Q: What does r²SCAN give for NaGaGeO4 [Pna21]?
A: The hole self-trapping energy is 0.97 eV and the depth of the self-trapped hole's level is 2.36 eV.

Q: What does r²SCAN give for Ca3Al4O9 [Cmm2]?
A: The hole self-trapping energy is 1.30 eV and the depth of the self-trapped hole's level is 2.96 eV.